r2SCAN predicts that Li<sub>2</sub>SrGeS<sub>4</sub> in I-42m has a unit cell volume (Z = 2) of 336.6 Å³.
r2SCAN gives Al1 Bi5 Hg2 in Cm a unit cell volume (Z = 2) of 487.3 Å³ and a volume per atom of 30.45 Å³.
r2SCAN gives Fe<sub>3</sub>Se in Cmcm a unit cell volume (Z = 4) of 225.6 Å³.
PBEsol gives BaMnSb<sub>2</sub> in I4/mmm a unit cell volume (Z = 4) of 461.6 Å³.
LDA predicts that BiFeO3 in R3c has a unit cell volume (hexagonal axes, Z = 6) of 347.4 Å³.
r2SCAN predicts that ordered Hf<sub>0.75</sub>Ti<sub>0.25</sub>N in Pm-3m has a unit cell volume of 88.70 Å³ and a number of atoms in the cell of 8.
PBEsol predicts that wurtzite CdS in P63mc has a unit cell volume of 100.3 Å³ and a number of atoms in the cell of 4.
r²SCAN+rVV10 gives In<sub>2</sub>PbBr<sub>2</sub>I<sub>2</sub> in C2/m a unit cell volume of 522.4 Å³ and a number of formula units Z of 2.